Simulation summary

ScMg<sub>2</sub>Ag (F-43m, #216) by r2SCAN meta-GGA → surface energy for the energetically favored orientation and termination 0.92 J/m^2